DFT results

ScCuCaSe₃ in Cmcm, No. 63; r²SCAN; hole eff. mass (a direction): 0.53 mₑ; hole effective mass along the c axis: 0.66 mₑ; m*_h,b: 2.0 mₑ
NaZnPO4 in I-4; r²SCAN; m* of holes parallel to the (001) plane: 5.7 mₑ; hole effective mass along the c axis: 9.9 mₑ
C₁₆H₁₃NO₄S in P1̄, No. 2; r2SCAN+rVV10; hole mass m_h at 9° off the b-axis: 4.6 mₑ; hole mass 9° off the ab-plane normal: 10 mₑ; m_h* normal to the bc plane: 48 mₑ
CsVP2O7 in P21/c; r2SCAN+U; m*_h,b: 15 mₑ; hole band mass in a direction inclined at 6° to [001]: 21 mₑ
PaP₂S₆ in P4₂/m, No. 84; r2SCAN+rVV10; m* of holes parallel to the (001) plane: 6.0 mₑ; hole effective mass along the c axis: 6.4 mₑ
YAsOSe₂ in P4/nmm, No. 129; r2SCAN+rVV10; m* of holes parallel to the (001) plane: 0.032 mₑ; hole effective mass along the c axis: 30 mₑ
CdCoF6 in R-3; r2SCAN+U; m* of holes parallel to the (001) plane: 7.0 mₑ
Pb₃Se₂Br₂ in C2/m, No. 12; r2SCAN+rVV10; m*_h,b: 0.21 mₑ; hole effective mass at 8° from the normal to the bc plane: 1.1 mₑ; hole band mass in a direction inclined at 8° to [001]: 2.9 mₑ
W₂MnLa₂Ra₂O₁₂ in R3̄m, No. 166; r2SCAN+U; m* of holes parallel to the (001) plane: 2.3 mₑ
digallium pentatelluride (Ga₂Te₅) in Cc, No. 9; r2SCAN+rVV10; hole effective mass at 8° from the normal to the bc plane: 0.23 mₑ; hole band mass in a direction inclined at 8° to [001]: 0.61 mₑ; m*_h,b: 3.4 mₑ
C₃₀H₂₂Br₈Cd₂N₄O₁₂ in P1̄, No. 2; r2SCAN+rVV10; hole mass along an axis tilted 15° from [11̄1̄]: 2.6 mₑ; hole mass along an axis tilted 24° from [111̄]: 5.5 mₑ; hole effective mass at 20° from the normal to the bc plane: 9.8 mₑ
Sr₅N₂Se₂ in C2/m, No. 12; r2SCAN+rVV10; m*_h,b: 1.1 mₑ; hole effective mass at 12° from the normal to the bc plane: 2.0 mₑ; hole band mass in a direction inclined at 12° to [001]: 4.3 mₑ
manganese antimonate (MnSb₂O₆) in P4₂/mnm, No. 136; r2SCAN+U; m* of holes parallel to the (001) plane: 6.8 mₑ; hole effective mass along the c axis: 18 mₑ
Mo₂WS₆ in P6̄m2, No. 187; r2SCAN+rVV10; m* of holes parallel to the (001) plane: 0.75 mₑ; hole effective mass along the c axis: 2.6 mₑ
CoTi₄P₆O₂₄ in R3̄, No. 148; r2SCAN+U; m* of holes parallel to the (001) plane: 1.5 mₑ; hole effective mass along the c axis: 18 mₑ
Ca₄ErO₁₀B₃ in Cm, No. 8; r²SCAN; m*_h,b: 2.9 mₑ; hole mass along an axis tilted 15° from [101]: 3.3 mₑ; hole mass along an axis tilted 29° from [101̄]: 30 mₑ
C₁₃H₁₇FO₃S in P2₁, No. 4; r2SCAN+rVV10; hole eff. mass (a direction): 6.0 mₑ; m*_h,b: 9.3 mₑ
AgTlB₂Cl₈ in R3̄, No. 148; r2SCAN+rVV10; m* of holes parallel to the (001) plane: 3.4 mₑ; hole effective mass along the c axis: 19 mₑ
C₁₃H₁₄ClNO₂S₂ in P2₁, No. 4; r2SCAN+rVV10; hole eff. mass (a direction): 6.8 mₑ; m*_h,b: 11 mₑ
RuCsS₂ in C2/m, No. 12; r2SCAN+rVV10; hole mass 10° off the ab-plane normal: 2.6 mₑ; m*_h,b: 3.3 mₑ; hole effective mass at 10° from the a axis: 7.2 mₑ
AuYCaTe₃ in P2₁/m, No. 11; r2SCAN+rVV10; m*_h,b: 0.13 mₑ; hole effective mass at 3° from the normal to the bc plane: 0.98 mₑ; hole band mass in a direction inclined at 3° to [001]: 2.8 mₑ
CsH₃PO₃F in P2₁/c, No. 14; r2SCAN+rVV10; m*_h,b: 8.4 mₑ; hole effective mass at 10° from the normal to the bc plane: 21 mₑ; hole band mass in a direction inclined at 10° to [001]: 37 mₑ
GaZrSbO6 in P42nm; r²SCAN; m* of holes parallel to the (001) plane: 1.7 mₑ; hole effective mass along the c axis: 2.0 mₑ
SnInCl₃ in R3̄, No. 148; r2SCAN+rVV10; m* of holes parallel to the (001) plane: 8.0 mₑ; hole effective mass along the c axis: 9.3 mₑ
Cs₃As₂F₉ in P3̄m1, No. 164; r²SCAN; m* of holes parallel to the (001) plane: 0.79 mₑ; hole effective mass along the c axis: 4.3 mₑ
Nb₃Br₇Cl in P3m1, No. 156; r2SCAN+rVV10; m* of holes parallel to the (001) plane: 6.7 mₑ; hole effective mass along the c axis: 32 mₑ
TlSbSeS in P-1; r2SCAN+rVV10; hole mass m_h at 20° off the b-axis: 0.33 mₑ; hole mass along an axis tilted 21° from [111̄]: 0.60 mₑ; hole mass along an axis tilted 5° from [101]: 1.0 mₑ
C₁₇H₁₅N₃O₃ in Cc, No. 9; r2SCAN+rVV10; hole eff. mass (a direction): 4.0 mₑ
W₄MgSr₆O₁₈ in P1, No. 1; r2SCAN+U; hole band mass in a direction inclined at 5° to [001]: 14 mₑ
Rb3NdBi2Se6 in C2/m; r2SCAN+rVV10; hole eff. mass (a direction): 0.72 mₑ; m*_h,b: 0.76 mₑ; effective hole mass along the ab-plane normal: 21 mₑ
LaBiZnFeO6 in Pc; r2SCAN+U; hole mass 11° off the ab-plane normal: 2.0 mₑ; hole effective mass at 11° from the a axis: 7.8 mₑ; m*_h,b: 28 mₑ
PuCl₂F₂ in Cmmm, No. 65; r2SCAN+rVV10; m*_h,b: 9.4 mₑ; hole effective mass along the c axis: 16 mₑ; hole eff. mass (a direction): 21 mₑ